First-principles data

At the r²SCAN+U level, Ca1 O8 V3 [P2<sub>1</sub>/m, no. 11] shows a crystal density of 3.53 g/cc and an energy above the convex hull of competing phases of 21 meV per atom.
According to r2SCAN meta-GGA, Zr3IrCuNiAl3 [P-6] has a crystal density of 7.444 g/cc, an average nearest-neighbor distance of 2.608 angstrom, a unit-cell parameter a of 6.991 angstrom, a unit cell dimension c of 3.526 angstrom and a ⟨d<sub>NN</sub>⟩ (Cu site, 9-fold coordination) of 2.743 angstrom.
According to r2SCAN meta-GGA, tungsten-molybdenum-boron metallic glass (72 at.% W, 17 at.% Mo and 11 at.% B) (remark: a learned potential made the glass) has a mass per unit volume of 16.325 g/cc, a mean coordination number of 12.534, an average distance between bonded atoms of 2.814 angstrom and an energy of formation of 0.289 eV/atom.
At the r²SCAN+rVV10 level, Br1 Cu1 Gd1 [P-3m1, no. 164] shows a crystal density of 6.66 g/cc, an energy above the convex hull of competing phases of 25 meV per atom, a cohesive energy of the solid of 4.35 eV/atom and a density of states at the Fermi energy of 0.56 per eV per atom.
According to a learned potential, a-Sr<sub>21.5</sub>Si<sub>14.9</sub>Y<sub>5</sub>O<sub>58.7</sub> has a density (d) of 3.944 g/cc, a total atom concentration of 64.522 atoms/nm³ and an average cation coordination number of 5.769.
According to r2SCAN meta-GGA, Ga1 Ir4 Te4 Zn1 [P-3m1, no. 164] has a crystal density of 10.51 g/cc, an energy above the convex hull of competing phases of 221 meV per atom, a cohesive energy of the solid of 4.34 eV/atom and a density of states at the Fermi energy of 0.28 per eV per atom.
According to r²SCAN+rVV10, amorphous Sb18Ge17Te65 (remark: a learned potential made the glass) has a volumetric mass density of 5.69 g/cc.
According to r2SCAN meta-GGA, F2 O4 Sb1 Ta1 [P-3m1, no. 164] has a crystal density of 5.67 g/cc, an energy above the convex hull of competing phases of 39 meV per atom and a cohesive energy of the solid of 5.42 eV/atom.
According to r²SCAN+rVV10, Al1 Cr1 Pt1 Se4 [C2/m, no. 12] has a crystal density of 6.49 g/cc, an energy above the convex hull of competing phases of 197 meV per atom, a cohesive energy of the solid of 4.08 eV/atom and a density of states at the Fermi energy of 0.37 per eV per atom.
At the r2SCAN meta-GGA level, Al1 Ge3 Rb1 Sn2 [P4<sub>2</sub>/mmc, no. 131] shows a crystal density of 4.56 g/cc, a cohesive energy of the solid of 3.28 eV/atom and a density of states at the Fermi energy of 0.126 per eV per atom.
At the r2SCAN meta-GGA level, Gd2 Mg1 O4 [Pnma, no. 62] shows a crystal density of 6.47 g/cc, an energy above the convex hull of competing phases of 100 meV per atom and a cohesive energy of the solid of 6.42 eV/atom.
At the r2SCAN meta-GGA level, ZrTiSn2S8 [C2/m] shows a crystal density of 3.820 g/cc, an average nearest-neighbor distance of 2.500 angstrom, a unit-cell parameter a of 12.49 angstrom, a cell length b of 7.333 angstrom, a unit cell dimension c of 7.185 angstrom and a conventional-cell β of 123.3 °.
According to r²SCAN+rVV10, Mo3 Nb1 O8 [P1, no. 1] has a crystal density of 6.34 g/cc, an energy above the convex hull of competing phases of 27 meV per atom, a cohesive energy of the solid of 6.28 eV/atom and a density of states at the Fermi energy of 0.19 per eV per atom.
According to r2SCAN meta-GGA, Al3 Cu1 Ni4 [P4/mmm, no. 123] has a crystal density of 6.84 g/cc.
At the r²SCANh level, Ge3 O24 P6 Sn1 Sr2 [Cm, no. 8] shows a crystal density of 4.09 g/cc and an energy above the convex hull of competing phases of 13 meV per atom.
According to r²SCAN+rVV10, Cr1 Ga1 Ge1 S5 [Pnma, no. 62] has a crystal density of 3.35 g/cc, an energy above the convex hull of competing phases of 40 meV per atom and a cohesive energy of the solid of 3.98 eV/atom.
According to r²SCAN+rVV10, Cl10 Er6 Pd1 [P-1, no. 2] has a crystal density of 5.43 g/cc.
According to r²SCAN+U, Ni2PdO4 [Cmmm] has a crystal density of 6.40 g/cc and an energy above the convex hull of competing phases of 13 meV per atom.
According to r2SCAN meta-GGA, Y3InN4 [R-3m] has a crystal density of 6.43 g/cc, an energy above the convex hull of competing phases of 41 meV per atom and a cohesive energy of the solid of 5.69 eV/atom.
At the r2SCAN meta-GGA level, B1 Ga1 In2 P4 [I-42m, no. 121] shows a crystal density of 4.454 g/cc, an average nearest-neighbor distance of 2.204 angstrom, a unit-cell parameter a of 5.403 angstrom, a unit cell dimension c of 11.09 angstrom and a d<sub>avg</sub> (P site to first-shell neighbours) of 2.033 angstrom.
At the r2SCAN meta-GGA level, Ni1 S1 Sc2 [R-3m, no. 166] shows a crystal density of 4.24 g/cc, an energy above the convex hull of competing phases of 175 meV per atom, a cohesive energy of the solid of 5.04 eV/atom and a density of states at the Fermi energy of 0.71 per eV per atom.
At the r2SCAN meta-GGA level, N5 Sc2 Ti2 Zr1 [R-3m, no. 166] shows a crystal density of 5.39 g/cc, an energy above the convex hull of competing phases of 33 meV per atom, a cohesive energy of the solid of 6.74 eV/atom and a density of states at the Fermi energy of 0.27 per eV per atom.
At the r²SCAN+rVV10 level, a-HZO (Zr:Hf = 64:36) (remark: a learned potential made the glass) shows a mass per unit volume of 6.924 g/cc, a Young's modulus of elasticity of 141.322 GPa, an average cation coordination number of 6.525, an average distance between bonded atoms of 2.123 angstrom and an energy of formation of -3.679 eV/atom.
According to r2SCAN meta-GGA, La2 Rh1 [Pnma, no. 62] has a crystal density of 7.41 g/cc, an energy above the convex hull of competing phases of 4 meV per atom, a cohesive energy of the solid of 5.05 eV/atom and a density of states at the Fermi energy of 0.80 per eV per atom.